Calculated properties

With PET-OMat-S (machine-learned potential), we obtain for SrMg2P2 [I4/mmm] a lowest optical phonon at the zone centre (negative if imaginary) of 43.34 cm⁻¹.

With r2SCAN meta-GGA, we obtain for Ir₂NpSi₂ [P4/nmm] a states at the Fermi level of 0.49 per eV per atom.

Calculations on hexagonal close-packed magnesium metal with LAK yield a bulk modulus of 42 GPa. Experimentally, Mg (P63/mmc) has a bulk modulus of 34 GPa (polycrystal, 293 K).

With HSE06 hybrid DFT, we obtain for Au₂PbCl₈ [I422] a computed least direct gap of 2.45 eV, a computed band gap with spin-orbit coupling of 2.21 eV and a computed least direct gap with spin-orbit coupling of 2.48 eV.